First-principles data

r2SCAN shifted to the HSE06 gap predicts that K2(N3)Cl (P4/mbm) has a n_o(589 nm) of 1.80 and a n (E ∥ c, λ = 589 nm) of 1.53.
r2SCAN shifted to the HSE06 gap gives Ba3B6O11(OH)2 (Pc) a refractive index (589 nm, 45° from c) of 1.67, an index of refraction along b at a wavelength of 589 nm of 1.68 and an index of refraction at 589 nm along a principal axis tilted 45° from a of 1.68.
r2SCAN shifted to the HSE06 gap gives ordered NaIn0.5Ga0.5F3 (R3) a n_o(589 nm) of 1.62 and a n (E ∥ c, λ = 589 nm) of 1.64.
r2SCAN shifted to the HSE06 gap predicts that Li2Sc(HPO4)(PO4) (P21) has a refractive index (589 nm, 28° from c) of 1.64, an index of refraction along b at a wavelength of 589 nm of 1.64 and an index of refraction at 589 nm along a principal axis tilted 42° from a of 1.66.
r2SCAN+rVV10 shifted to the HSE06 gap predicts that Cs2OSeCl4 (Cmcm) has a RI at 589 nm (along a) of 2.06, an index of refraction along b at a wavelength of 589 nm of 1.73 and a n (E ∥ c, λ = 589 nm) of 2.04.
r2SCAN shifted to the HSE06 gap predicts that NaLiCuF4 (Imma) has a RI at 589 nm (along a) of 1.40, an index of refraction along b at a wavelength of 589 nm of 1.44 and a n (E ∥ c, λ = 589 nm) of 1.45.
r2SCAN+rVV10 shifted to the HSE06 gap gives Rb3La2NpS6 (C2/m) a refractive index along c* at a wavelength of 589 nm of 2.14, a n(589 nm) at 21° from the b axis of 2.53 and an index of refraction at 589 nm along a principal axis tilted 21° from a of 2.53.
r2SCAN shifted to the HSE06 gap predicts that Na3ScAl2Se6 (C2/m) has a refractive index along c* at a wavelength of 589 nm of 2.46, a RI at 589 nm (along a) of 2.70 and an index of refraction along b at a wavelength of 589 nm of 2.70.
r2SCAN+rVV10 shifted to the HSE06 gap predicts that KScP2S6 (Fdd2) has a RI at 589 nm (along a) of 2.13, an index of refraction along b at a wavelength of 589 nm of 2.18 and a n (E ∥ c, λ = 589 nm) of 2.30.
r2SCAN+rVV10 shifted to the HSE06 gap predicts that Tl3Tm3US8 (R-3m) has a n_o(589 nm) of 2.73 and a n (E ∥ c, λ = 589 nm) of 2.51.
r2SCAN shifted to the HSE06 gap gives SrCaCdO2Cl2 (Cm) a refractive index (589 nm, 43° from c) of 1.82, an index of refraction along b at a wavelength of 589 nm of 1.83 and an index of refraction at 589 nm along a principal axis tilted 12° from a of 1.85.
r2SCAN shifted to the HSE06 gap predicts that TbEr(PO4)2 (I-4m2) has a n_o(589 nm) of 1.72 and a n (E ∥ c, λ = 589 nm) of 1.80.
r2SCAN+rVV10 shifted to the HSE06 gap predicts that Cs2Na2NpSe4 (C2/m) has a refractive index (589 nm, 5° from c) of 2.15, an index of refraction at 589 nm approximately perpendicular to the bc-plane of 2.32 and an index of refraction along b at a wavelength of 589 nm of 2.38.
r2SCAN+U shifted to the HSE06 gap gives PmMo3(BO3)4 (R32) a n_o(589 nm) of 2.03 and a n (E ∥ c, λ = 589 nm) of 1.96.
r2SCAN+rVV10 shifted to the HSE06 gap gives C16H17NO5 (P-1) an index of refraction at 589 nm along a principal axis tilted 28° from a of 1.53, a n(589 nm) at 11° from the b axis of 1.90 and a refractive index (589 nm, 21° from c) of 1.94.
r2SCAN shifted to the HSE06 gap predicts that Cs3LaAc2O6 (C2/m) has a refractive index along c* at a wavelength of 589 nm of 1.89, a RI at 589 nm (along a) of 1.95 and an index of refraction along b at a wavelength of 589 nm of 1.95.